Computed values

1. SrSnBi2 (P4/mmm): r2SCAN+rVV10 principal component of the electric field gradient at the strontium site -1.35 ×10²¹ V/m², asymmetry parameter of the electric field gradient at Sr 0.00, Sr quadrupolar coupling constant C_Q (absolute value) 9.92 MHz, Sr NQR frequency ν_NQR (highest line) 1.65 MHz, principal component of the electric field gradient at the tin site 11.1 ×10²¹ V/m², asymmetry parameter of the electric field gradient at Sn 0.00
2. Ra6TeS5 (C2/m): r2SCAN+rVV10 principal component of the electric field gradient at the tellurium site -0.50 ×10²¹ V/m², asymmetry parameter of the electric field gradient at Te 0.07
3. TaBa2N3 (Cmcm): r²SCAN principal component of the electric field gradient at the barium site -7.28 ×10²¹ V/m², asymmetry parameter of the electric field gradient at Ba 0.79, Ba quadrupolar coupling constant C_Q (absolute value) 41.6 MHz, Ba NQR frequency ν_NQR (highest line) 22.8 MHz, principal component of the electric field gradient at the tantalum site -16.4 ×10²¹ V/m², asymmetry parameter of the electric field gradient at Ta 0.64
4. GaH4Br (P1): r2SCAN+rVV10 principal component of the electric field gradient at the gallium site 6.00 ×10²¹ V/m², asymmetry parameter of the electric field gradient at Ga 0.55, Ga quadrupolar coupling constant C_Q (absolute value) 24.8 MHz, Ga NQR frequency ν_NQR (highest line) 13.0 MHz, principal component of the electric field gradient at the bromine site -8.94 ×10²¹ V/m², asymmetry parameter of the electric field gradient at Br 0.12
5. Sn2AuIr (P-3m1): r²SCAN principal component of the electric field gradient at the tin site 10.5 ×10²¹ V/m², asymmetry parameter of the electric field gradient at Sn 0.00
6. Al5AgY6 (Cmmm): r²SCAN principal component of the electric field gradient at the silver site 0.58 ×10²¹ V/m², asymmetry parameter of the electric field gradient at Ag 0.60
7. BiYSiO5 (Pbca): r²SCAN principal component of the electric field gradient at the silicon site -1.32 ×10²¹ V/m², asymmetry parameter of the electric field gradient at Si 0.92
8. LuRbO2 (P6_3/mmc): r²SCAN principal component of the electric field gradient at the rubidium site -14.4 ×10²¹ V/m², asymmetry parameter of the electric field gradient at Rb 0.00, Rb quadrupolar coupling constant C_Q (absolute value) 46.6 MHz, Rb NQR frequency ν_NQR (highest line) 23.3 MHz, principal component of the electric field gradient at the lutetium site 19.1 ×10²¹ V/m², asymmetry parameter of the electric field gradient at Lu 0.00
9. Pt6Sr2GeP (Pmmn): r²SCAN principal component of the electric field gradient at the strontium site 0.92 ×10²¹ V/m², asymmetry parameter of the electric field gradient at Sr 0.29, Sr quadrupolar coupling constant C_Q (absolute value) 6.76 MHz, Sr NQR frequency ν_NQR (highest line) 1.12 MHz, principal component of the electric field gradient at the germanium site -5.31 ×10²¹ V/m², asymmetry parameter of the electric field gradient at Ge 0.06
10. Ni9Hf2As (P4/mmm): r²SCAN principal component of the electric field gradient at the hafnium site 1.61 ×10²¹ V/m², asymmetry parameter of the electric field gradient at Hf 0.00, Hf quadrupolar coupling constant C_Q (absolute value) 131 MHz, Hf NQR frequency ν_NQR (highest line) 28.1 MHz, principal component of the electric field gradient at the arsenic site 1.92 ×10²¹ V/m², asymmetry parameter of the electric field gradient at As 0.00
11. NpAsTe (P2_1/m): r2SCAN+rVV10 principal component of the electric field gradient at the arsenic site -31.5 ×10²¹ V/m², asymmetry parameter of the electric field gradient at As 0.13, As quadrupolar coupling constant C_Q (absolute value) 237 MHz, As NQR frequency ν_NQR (highest line) 119 MHz, principal component of the electric field gradient at the tellurium site 1.99 ×10²¹ V/m², asymmetry parameter of the electric field gradient at Te 0.12
12. AlPd2La2 (Immm): r²SCAN principal component of the electric field gradient at the lanthanum site 8.25 ×10²¹ V/m², asymmetry parameter of the electric field gradient at La 0.03, La quadrupolar coupling constant C_Q (absolute value) 41.1 MHz, La NQR frequency ν_NQR (highest line) 8.81 MHz, principal component of the electric field gradient at the palladium site 15.8 ×10²¹ V/m², asymmetry parameter of the electric field gradient at Pd 0.18
13. Cu2TlRbSe2 (Cmcm): r2SCAN+rVV10 principal component of the electric field gradient at the copper site -8.84 ×10²¹ V/m², asymmetry parameter of the electric field gradient at Cu 0.05, Cu quadrupolar coupling constant C_Q (absolute value) 47.0 MHz, Cu NQR frequency ν_NQR (highest line) 23.5 MHz, principal component of the electric field gradient at the selenium site -11.2 ×10²¹ V/m², asymmetry parameter of the electric field gradient at Se 0.71
14. Fe2RhPt4Cu (P4mm): r²SCAN principal component of the electric field gradient at the rhodium site -3.75 ×10²¹ V/m², asymmetry parameter of the electric field gradient at Rh 0.00, principal component of the electric field gradient at the copper site -0.34 ×10²¹ V/m², asymmetry parameter of the electric field gradient at Cu 0.00, Cu quadrupolar coupling constant C_Q (absolute value) 1.79 MHz, Cu NQR frequency ν_NQR (highest line) 0.895 MHz
15. GaMnBa2Te5 (Cmc2_1): r2SCAN+rVV10 principal component of the electric field gradient at the manganese site 1.94 ×10²¹ V/m², asymmetry parameter of the electric field gradient at Mn 0.75, Mn quadrupolar coupling constant C_Q (absolute value) 15.5 MHz, Mn NQR frequency ν_NQR (highest line) 4.26 MHz, principal component of the electric field gradient at the gallium site 3.22 ×10²¹ V/m², asymmetry parameter of the electric field gradient at Ga 0.69
16. CuLiF5 (C2/c): r²SCAN principal component of the electric field gradient at the lithium site -0.029 ×10²¹ V/m², asymmetry parameter of the electric field gradient at Li 0.72, Li quadrupolar coupling constant C_Q (absolute value) 0.028 MHz, Li NQR frequency ν_NQR (highest line) 0.015 MHz, principal component of the electric field gradient at the copper site -7.96 ×10²¹ V/m², asymmetry parameter of the electric field gradient at Cu 0.03
17. In2AuAgSe4 (I-42m): r2SCAN+rVV10 principal component of the electric field gradient at the selenium site -16.1 ×10²¹ V/m², asymmetry parameter of the electric field gradient at Se 0.50
18. Zn6Y2Ca (P6/mmm): r²SCAN principal component of the electric field gradient at the calcium site -0.35 ×10²¹ V/m², asymmetry parameter of the electric field gradient at Ca 0.00, Ca quadrupolar coupling constant C_Q (absolute value) 0.346 MHz, Ca NQR frequency ν_NQR (highest line) 0.074 MHz, principal component of the electric field gradient at the yttrium site -2.47 ×10²¹ V/m², asymmetry parameter of the electric field gradient at Y 0.00
19. CuAg6F12 (P-1): r2SCAN+U principal component of the electric field gradient at the copper site -22.3 ×10²¹ V/m², asymmetry parameter of the electric field gradient at Cu 0.31, Cu quadrupolar coupling constant C_Q (absolute value) 119 MHz, Cu NQR frequency ν_NQR (highest line) 60.3 MHz
20. Rh3Ir2Pd (P4/mmm): r²SCAN principal component of the electric field gradient at the palladium site 1.60 ×10²¹ V/m², asymmetry parameter of the electric field gradient at Pd 0.00, Pd quadrupolar coupling constant C_Q (absolute value) 25.5 MHz, Pd NQR frequency ν_NQR (highest line) 7.66 MHz
21. C6H8CdN6O6 (P21/c): r2SCAN+rVV10 principal component of the electric field gradient at the cadmium site 8.48 ×10²¹ V/m², asymmetry parameter of the electric field gradient at Cd 0.75
22. C12H12MnN10O2 (P2_1/c): r2SCAN+rVV10 principal component of the electric field gradient at the manganese site -2.76 ×10²¹ V/m², asymmetry parameter of the electric field gradient at Mn 0.50, Mn quadrupolar coupling constant C_Q (absolute value) 22.0 MHz, Mn NQR frequency ν_NQR (highest line) 6.31 MHz, principal component of the electric field gradient at the oxygen site -11.7 ×10²¹ V/m², asymmetry parameter of the electric field gradient at O 0.79
23. PtLaO3 (P2_1/m): r²SCAN principal component of the electric field gradient at the lanthanum site 22.2 ×10²¹ V/m², asymmetry parameter of the electric field gradient at La 0.29, La quadrupolar coupling constant C_Q (absolute value) 111 MHz, La NQR frequency ν_NQR (highest line) 23.5 MHz
24. AlAgSc2 (P4/mmm): r²SCAN principal component of the electric field gradient at the aluminum site -1.58 ×10²¹ V/m², asymmetry parameter of the electric field gradient at Al 0.00, Al quadrupolar coupling constant C_Q (absolute value) 5.58 MHz, Al NQR frequency ν_NQR (highest line) 1.68 MHz
25. La2NiIr3Si4 (P-4m2): r²SCAN principal component of the electric field gradient at the lanthanum site 7.47 ×10²¹ V/m², asymmetry parameter of the electric field gradient at La 0.43, La quadrupolar coupling constant C_Q (absolute value) 37.2 MHz, La NQR frequency ν_NQR (highest line) 7.83 MHz, principal component of the electric field gradient at the nickel site -3.86 ×10²¹ V/m², asymmetry parameter of the electric field gradient at Ni 0.00
26. Pt2La6AsSe3 (C2/m): r2SCAN+rVV10 principal component of the electric field gradient at the arsenic site 1.85 ×10²¹ V/m², asymmetry parameter of the electric field gradient at As 0.62, As quadrupolar coupling constant C_Q (absolute value) 13.9 MHz, As NQR frequency ν_NQR (highest line) 7.38 MHz
27. RhPb2NaO6 (R3): r²SCAN principal component of the electric field gradient at the sodium site 0.55 ×10²¹ V/m², asymmetry parameter of the electric field gradient at Na 0.00, Na quadrupolar coupling constant C_Q (absolute value) 1.38 MHz, Na NQR frequency ν_NQR (highest line) 0.690 MHz, principal component of the electric field gradient at the rhodium site -0.49 ×10²¹ V/m², asymmetry parameter of the electric field gradient at Rh 0.00
28. vanadium(IV) selenide (VSe2) (Cmce): r2SCAN+rVV10 principal component of the electric field gradient at the vanadium site -5.50 ×10²¹ V/m², asymmetry parameter of the electric field gradient at V 0.01, V quadrupolar coupling constant C_Q (absolute value) 6.92 MHz, V NQR frequency ν_NQR (highest line) 1.48 MHz
29. Th4CeO10 (R-3m): r²SCAN principal component of the electric field gradient at the cerium site -3.32 ×10²¹ V/m², asymmetry parameter of the electric field gradient at Ce 0.00
30. Sn2In6Mg (P-3m1): r²SCAN principal component of the electric field gradient at the magnesium site -0.21 ×10²¹ V/m², asymmetry parameter of the electric field gradient at Mg 0.00, Mg quadrupolar coupling constant C_Q (absolute value) 0.991 MHz, Mg NQR frequency ν_NQR (highest line) 0.297 MHz, principal component of the electric field gradient at the tin site -8.72 ×10²¹ V/m², asymmetry parameter of the electric field gradient at Sn 0.00
31. BiSrF5 (C2/c): r²SCAN principal component of the electric field gradient at the strontium site 3.74 ×10²¹ V/m², asymmetry parameter of the electric field gradient at Sr 0.33, Sr quadrupolar coupling constant C_Q (absolute value) 27.6 MHz, Sr NQR frequency ν_NQR (highest line) 4.56 MHz, principal component of the electric field gradient at the bismuth site 8.55 ×10²¹ V/m², asymmetry parameter of the electric field gradient at Bi 0.10
32. Ta3BaSe6 (P6_3/mcm): r2SCAN+rVV10 principal component of the electric field gradient at the barium site -13.3 ×10²¹ V/m², asymmetry parameter of the electric field gradient at Ba 0.00, Ba quadrupolar coupling constant C_Q (absolute value) 75.7 MHz, Ba NQR frequency ν_NQR (highest line) 37.8 MHz, principal component of the electric field gradient at the selenium site -3.39 ×10²¹ V/m², asymmetry parameter of the electric field gradient at Se 0.48